Q: What does a learned potential, on slabs that it relaxed and DFT didn't give for tetragonal CoPr2Ru3Si4 (P-4m2, #115)?
A: The average surface energy of the equilibrium crystal shape from slabs relaxed with a machine-learned potential rather than DFT is 2.16 J/m^2, the fractional contribution of the dominant facet family to the Wulff surface area, using MLFF-relaxed rather than DFT-relaxed slabs is 33 %, the Wulff shape flatness (MLIP-relaxed slabs, no DFT relaxation) is 1.35, the elongation of the Wulff construction from slabs optimized with a machine learning interatomic potential but not with DFT is 1 and the sphericity of the equilibrium crystal shape from slabs relaxed with a machine-learning potential rather than DFT is 0.96.